Computed values

formula	symmetry	method	remark	result
cubic PbHfO3	Pm-3m	AM05	-	unit cell volume (5 atoms) 69.08 Å³; volume per atom 13.82 Å³
HfZrTiSiO8	P2	DFT (r2SCAN)	-	unit cell volume (Z = 1) 143.1 Å³; volume per atom 11.93 Å³
Eu2Ni3Al5	Ibam	PBE+U	-	unit cell volume 720.4 Å³; number of atoms in the cell 40; volume per atom 18.01 Å³
KPS	P21/m	DFT (PBEsol)	-	unit cell volume (Z = 2) 159.6 Å³
AgInBi2	Immm	MACE-MPA-0 (machine-learned potential)	doubtful: it relaxed to a cell whose proportions differ from the given one's by over 8%	unit cell volume 229.4 Å³; number of atoms in the cell 8
rock-salt PbSe	-	DFT (PBE)	-	unit cell volume (Z = 4) 240.4 Å³
Sr2CuO3	Immm	MACE-MPA-0 (machine-learned potential)	-	unit cell volume 179.3 Å³; number of atoms in the cell 12; volume per atom 14.94 Å³
intermetallic Hf2Pd9Zn	P4/mmm	DFT (r2SCAN)	-	unit cell volume 184.9 Å³; number of atoms in the cell 12
holmium nickel antimonide HoNiSb	F-43m	DFT-LDA	-	unit cell volume 235.0 Å³; number of atoms in the cell 12
lead silver oxide PbAgO2	P4/mmm	OFR2	-	unit cell volume (Z = 1) 59.79 Å³
Rb3SbF6	R3	hybrid DFT (HSE06)	-	unit cell volume (hexagonal axes, 30 atoms) 642.0 Å³; volume per atom 21.40 Å³
hafnium zirconium titanium nitride Hf4ZrTiN4	P2/m	vdW-DF2	-	unit cell volume 143.9 Å³; number of formula units Z 1
ordered Hf0.25Ti0.75Si	Pm	PET-MAD-S 1.6 (machine-learned potential)	-	unit cell volume 123.0 Å³; number of atoms in the cell 8
NiSiAs	F-43m	DFT-LDA	-	unit cell volume 173.8 Å³; number of atoms in the cell 12
SrPrCuSe3	Pnma	r2SCAN+rVV10	-	unit cell volume 615.1 Å³; number of atoms in the cell 24
intermetallic BaLaFe7	R-3m	DFT (PBE)	-	unit cell volume (hexagonal axes) 899.6 Å³; number of formula units Z 6
GeSi11	P3m1	DFT (PBEsol)	-	unit cell volume (Z = 1) 242.9 Å³
Y4TeS2	Cmcm	DFT (r2SCAN)	-	unit cell volume 692.7 Å³; number of formula units Z 4
Mg2Rh3In	Cmmm	hybrid DFT (HSE06)	-	unit cell volume (Z = 2) 183.0 Å³
BaTeO3	P21/m	DFT (PBE)	-	unit cell volume 194.3 Å³; number of atoms in the cell 10; volume per atom 19.43 Å³
PbGeSSe	Pmn21	DFT (PBE)	-	unit cell volume 208.3 Å³; number of atoms in the cell 8
scandium rhenium silicide ScRe4Si2	P42/mnm	DFT (PBEsol)	-	unit cell volume (14 atoms) 214.5 Å³
platinum telluride PtTe2	Pnma	r2SCAN+D3(BJ)	-	unit cell volume (Z = 4) 299.0 Å³; volume per atom 24.92 Å³
ordered Ba0.75Ca0.25	Pmm2	DFT (PBEsol)	-	unit cell volume 211.3 Å³; number of atoms in the cell 4; volume per atom 52.83 Å³